r2SCAN+rVV10 run on AlAu2BaGe (space group No. 22) finished: unit cell volume = 453.1 Å³, number of formula units Z = 4
r2SCAN0 run on Mg3Zn3S4Se2 (space group P3m1) finished: unit cell volume (Z = 1) = 264.0 Å³
DFT (PBE) run on CeFeSi (space group P4/nmm) finished: unit cell volume (6 atoms) = 109.3 Å³
PBE+D3(BJ) run on ZnSn5O6 (space group No. 25) finished: unit cell volume = 207.5 Å³, number of formula units Z = 1, volume per atom = 17.29 Å³
r2SCAN meta-GGA run on Ta2ScN3 (space group No. 166) finished: unit cell volume (hexagonal axes) = 191.7 Å³, number of atoms in the cell = 18
r2SCAN meta-GGA run on Zr2WTiSi4 (space group Pm) finished: unit cell volume = 127.4 Å³, number of formula units Z = 1, volume per atom = 15.92 Å³
PET-OMat-S (machine-learned potential) run on Sr2TiMnO6 (space group P4/mmm) (remark: not the ground state) finished: unit cell volume = 119.6 Å³, number of formula units Z = 1
r2SCAN meta-GGA run on Ni6Cd2TlSn2 (space group R-3m) finished: unit cell volume (hexagonal axes) = 1078 Å³, number of formula units Z = 6, volume per atom = 16.33 Å³